Computed values

NiPdGa (No. 62)
functional: r²SCAN
n(Ga 4p) per atom summed over filled states: 2.3
barycentre of the filled part of the Ga 4p band referenced to the Fermi energy: -3.79 eV

Fe$_{6}$AlGe (No. 65)
functional: r²SCAN
n(Ge 4p) per atom summed over filled states: 3.3
barycentre of the filled part of the Ge 4p band referenced to the Fermi energy: -4.62 eV

MgHf2Pt9 (P4/mmm)
functional: r²SCAN
n(Hf 5d) per atom summed over filled states: 2.9
barycentre of the filled part of the Hf 5d band referenced to the Fermi energy: -3.80 eV
n(Pt 5d) per atom summed over filled states: 9.0
barycentre of the filled part of the Pt 5d band referenced to the Fermi energy: -3.49 eV

Ni6Zn2Ge (P-62m)
functional: r²SCAN
n(Ni 3d) per atom summed over filled states: 9.0
barycentre of the filled part of the Ni 3d band referenced to the Fermi energy: -1.70 eV
n(Zn 3d) per atom summed over filled states: 10
barycentre of the filled part of the Zn 3d band referenced to the Fermi energy: -7.29 eV
n(Ge 4s) per atom summed over filled states: 1.4
barycentre of the filled part of the Ge 4s band referenced to the Fermi energy: -10.03 eV

Rb4CaBr6 (R-3c)
functional: r2SCAN+rVV10
n(Rb 4p) per atom summed over filled states: 6.0
occupied Rb 4p band centre relative to the VBM: -8.93 eV
n(Br 4p) per atom summed over filled states: 5.8
occupied Br 4p band centre relative to the VBM: -0.75 eV

Na$_{2}$Mn$_{3}$Br$_{6}$Cl$_{2}$ (No. 166)
functional: r2SCAN+U+rVV10
n(Mn 3d) per atom summed over filled states: 5.2
occupied Mn 3d band centre relative to the VBM: -3.18 eV
n(Br 4p) per atom summed over filled states: 5.6
occupied Br 4p band centre relative to the VBM: -1.96 eV
n(Cl 3p) per atom summed over filled states: 5.6
occupied Cl 3p band centre relative to the VBM: -2.85 eV

Li2FeV(PO4)2F2 (P-1)
functional: r2SCAN+U
n(O 2p) per atom summed over filled states: 5.1
occupied O 2p band centre relative to the VBM: -4.17 eV
n(F 2p) per atom summed over filled states: 5.7
occupied F 2p band centre relative to the VBM: -5.31 eV

Ba$_{3}$Nb$_{2}$O$_{2}$(PO$_{4}$)$_{4}$ (No. 2)
functional: r²SCAN
n(Ba 5p) per atom summed over filled states: 6.0
occupied Ba 5p band centre relative to the VBM: -10.19 eV
n(Nb 4d) per atom summed over filled states: 2.6
occupied Nb 4d band centre relative to the VBM: -3.89 eV
n(P 3p) per atom summed over filled states: 1.0
occupied P 3p band centre relative to the VBM: -4.84 eV

Tl$_{2}$PbS$_{2}$ (No. 164)
functional: r2SCAN+rVV10
n(S 3p) per atom summed over filled states: 4.6
barycentre of the filled part of the S 3p band referenced to the Fermi energy: -3.06 eV

HfV$_{4}$Mn$_{5}$ (No. 123)
functional: r²SCAN
n(Hf 5d) per atom summed over filled states: 3.3
barycentre of the filled part of the Hf 5d band referenced to the Fermi energy: -1.99 eV
n(V 3d) per atom summed over filled states: 3.9
barycentre of the filled part of the V 3d band referenced to the Fermi energy: -1.81 eV
n(Mn 3d) per atom summed over filled states: 5.8
barycentre of the filled part of the Mn 3d band referenced to the Fermi energy: -2.45 eV

LiPbCrO$_{4}$ (No. 74)
functional: r2SCAN+U
n(Pb 6s) per atom summed over filled states: 1.0
occupied Pb 6s band centre relative to the VBM: -7.39 eV
n(Pb 6p) per atom summed over filled states: 0.9
occupied Pb 6p band centre relative to the VBM: -4.11 eV
n(Cr 3d) per atom summed over filled states: 4.0
occupied Cr 3d band centre relative to the VBM: -1.89 eV

Rb$_{2}$H$_{4}$TeO$_{6}$ (No. 15)
functional: r2SCAN+rVV10
n(Te 5p) per atom summed over filled states: 1.3
occupied Te 5p band centre relative to the VBM: -5.13 eV
n(O 2p) per atom summed over filled states: 5.1
occupied O 2p band centre relative to the VBM: -2.29 eV

ScPtSi$_{2}$ (No. 63)
functional: r²SCAN
n(Sc 3d) per atom summed over filled states: 1.9
barycentre of the filled part of the Sc 3d band referenced to the Fermi energy: -2.17 eV
n(Pt 5d) per atom summed over filled states: 9.0
barycentre of the filled part of the Pt 5d band referenced to the Fermi energy: -4.85 eV
n(Si 3p) per atom summed over filled states: 3.0
barycentre of the filled part of the Si 3p band referenced to the Fermi energy: -4.41 eV

NaIn$_{2}$NpBr$_{6}$ (No. 146)
functional: r2SCAN+U
n(In 5s) per atom summed over filled states: 2.0
occupied In 5s band centre relative to the VBM: -2.46 eV
n(In 5p) per atom summed over filled states: 0.7
n(Np 6d) per atom summed over filled states: 1.7
n(Np 5f) per atom summed over filled states: 4.2
occupied Np 5f band centre relative to the VBM: -0.34 eV

ZrSnF$_{6}$ (No. 225)
functional: r²SCAN
n(Zr 4d) per atom summed over filled states: 1.5
occupied Zr 4d band centre relative to the VBM: -4.80 eV
n(Sn 5s) per atom summed over filled states: 1.9
occupied Sn 5s band centre relative to the VBM: -2.78 eV
n(Sn 5p) per atom summed over filled states: 0.6
occupied Sn 5p band centre relative to the VBM: -4.92 eV

Sc$_{4}$RuRh$_{2}$Sn (No. 166)
functional: r²SCAN
n(Sn 5s) per atom summed over filled states: 1.4
barycentre of the filled part of the Sn 5s band referenced to the Fermi energy: -8.13 eV
n(Sn 5p) per atom summed over filled states: 3.2
barycentre of the filled part of the Sn 5p band referenced to the Fermi energy: -2.99 eV

Pt$_{2}$CoGa (No. 139)
functional: r²SCAN
n(Pt 5d) per atom summed over filled states: 9.0
barycentre of the filled part of the Pt 5d band referenced to the Fermi energy: -3.89 eV
n(Co 3d) per atom summed over filled states: 7.7
barycentre of the filled part of the Co 3d band referenced to the Fermi energy: -2.39 eV
n(Ga 4s) per atom summed over filled states: 1.2
barycentre of the filled part of the Ga 4s band referenced to the Fermi energy: -7.68 eV

EuFeP2O7 (P-1)
functional: r2SCAN+U
n(P 3p) per atom summed over filled states: 1.0
occupied P 3p band centre relative to the VBM: -9.48 eV
n(O 2p) per atom summed over filled states: 4.8
occupied O 2p band centre relative to the VBM: -7.32 eV

RbCdInI$_{4}$ (No. 11)
functional: r2SCAN+rVV10
n(Rb 4p) per atom summed over filled states: 6.0
occupied Rb 4p band centre relative to the VBM: -10.28 eV
n(Cd 4d) per atom summed over filled states: 10
occupied Cd 4d band centre relative to the VBM: -7.99 eV
n(In 5s) per atom summed over filled states: 2.0
occupied In 5s band centre relative to the VBM: -2.50 eV

C$_{8}$H$_{8}$CuF$_{6}$N$_{4}$Sb (No. 2)
functional: r2SCAN+rVV10
n(F 2p) per atom summed over filled states: 5.6
occupied F 2p band centre relative to the VBM: -5.47 eV

Sm$_{3}$Ir$_{4}$Sn$_{13}$ (No. 223)
functional: r²SCAN
n(Sn 5p) per atom summed over filled states: 2.6
barycentre of the filled part of the Sn 5p band referenced to the Fermi energy: -3.45 eV

Ba$_{2}$Pt$_{4}$AgSn$_{3}$ (No. 115)
functional: r²SCAN
n(Sn 5s) per atom summed over filled states: 1.6
barycentre of the filled part of the Sn 5s band referenced to the Fermi energy: -7.61 eV
n(Sn 5p) per atom summed over filled states: 2.9
barycentre of the filled part of the Sn 5p band referenced to the Fermi energy: -3.19 eV

Nb$_{2}$Se$_{9}$ (No. 2)
functional: r2SCAN+rVV10
n(Nb 4d) per atom summed over filled states: 4.1
occupied Nb 4d band centre relative to the VBM: -2.70 eV
n(Se 4p) per atom summed over filled states: 4.2
occupied Se 4p band centre relative to the VBM: -3.36 eV

SrHgSnS$_{4}$ (No. 40)
functional: r2SCAN+rVV10
n(Hg 5d) per atom summed over filled states: 9.9
occupied Hg 5d band centre relative to the VBM: -6.06 eV
n(Sn 5s) per atom summed over filled states: 1.2
occupied Sn 5s band centre relative to the VBM: -8.30 eV
n(Sn 5p) per atom summed over filled states: 2.0
n(S 3p) per atom summed over filled states: 4.9

Au$_{6}$In$_{2}$Sn (No. 12)
functional: r²SCAN
n(Au 5d) per atom summed over filled states: 9.7
barycentre of the filled part of the Au 5d band referenced to the Fermi energy: -4.58 eV
n(In 5s) per atom summed over filled states: 1.3
barycentre of the filled part of the In 5s band referenced to the Fermi energy: -5.84 eV
n(In 5p) per atom summed over filled states: 2.2
barycentre of the filled part of the In 5p band referenced to the Fermi energy: -3.90 eV

CaY$_{2}$ScS$_{4}$ (No. 10)
functional: r²SCAN
n(Y 4d) per atom summed over filled states: 2.2
n(Sc 3d) per atom summed over filled states: 1.9
barycentre of the filled part of the Sc 3d band referenced to the Fermi energy: -3.25 eV
n(S 3p) per atom summed over filled states: 4.9
barycentre of the filled part of the S 3p band referenced to the Fermi energy: -5.35 eV

LaBi2O4I (P4/mmm)
functional: r²SCAN
n(La 5d) per atom summed over filled states: 1.1
occupied La 5d band centre relative to the VBM: -2.90 eV
n(La 4f) per atom summed over filled states: 0.2
occupied La 4f band centre relative to the VBM: -1.70 eV
n(Bi 6s) per atom summed over filled states: 1.7
occupied Bi 6s band centre relative to the VBM: -8.65 eV

La$_{2}$Pt$_{2}$Ag (No. 127)
functional: r²SCAN
n(Ag 4d) per atom summed over filled states: 9.8
barycentre of the filled part of the Ag 4d band referenced to the Fermi energy: -4.72 eV

Y$_{2}$AlCrO$_{6}$ (No. 14)
functional: r2SCAN+U
n(O 2p) per atom summed over filled states: 5.0
occupied O 2p band centre relative to the VBM: -3.17 eV

Sr$_{3}$Cu$_{2}$Si$_{3}$ (No. 63)
functional: r²SCAN
n(Cu 3d) per atom summed over filled states: 9.8
barycentre of the filled part of the Cu 3d band referenced to the Fermi energy: -3.06 eV
n(Si 3p) per atom summed over filled states: 3.7
barycentre of the filled part of the Si 3p band referenced to the Fermi energy: -1.94 eV

CaYNi$_{10}$ (No. 47)
functional: r²SCAN
n(Y 4d) per atom summed over filled states: 2.3
barycentre of the filled part of the Y 4d band referenced to the Fermi energy: -2.84 eV
n(Ni 3d) per atom summed over filled states: 8.9
barycentre of the filled part of the Ni 3d band referenced to the Fermi energy: -1.93 eV

Mg$_{6}$Rh$_{2}$Pt (No. 136)
functional: r²SCAN
n(Rh 4d) per atom summed over filled states: 9.0
barycentre of the filled part of the Rh 4d band referenced to the Fermi energy: -1.97 eV
n(Pt 5d) per atom summed over filled states: 9.5
barycentre of the filled part of the Pt 5d band referenced to the Fermi energy: -3.61 eV